C15 CaPt2 [Fd-3m]
functional: PBE
unit-cell volume (Z = 8): 458.6 Å³

cubic Cd3Pu [No. 221]
functional: PET-OMat-S (machine-learned potential)
remark: not the ground state
unit-cell volume: 103.7 Å³
number of formula units Z: 1

trigonal LaPbCsF6 [No. 143]
functional: PBE0
unit-cell volume: 157.2 Å³
number of formula units Z: 1
volume per atom: 17.47 Å³

MnNi3Co3Pt [P4mm]
functional: PBEsol
unit-cell volume: 90.43 Å³
number of formula units Z: 1
volume per atom: 11.30 Å³

tetragonal CaSr2 [No. 139]
functional: PBEsol
unit-cell volume: 287.7 Å³
number of formula units Z: 2
volume per atom: 47.95 Å³

tetragonal InZn2CuS4 [No. 82]
functional: HSE06
unit-cell volume (Z = 2): 331.5 Å³
volume per atom: 20.72 Å³

Ba2FeZr3F20 [P1]
functional: r2SCAN
unit-cell volume (Z = 1): 420.4 Å³

cubic Zn7W [No. 225]
functional: optPBE-vdW
unit-cell volume: 484.1 Å³
number of formula units Z: 4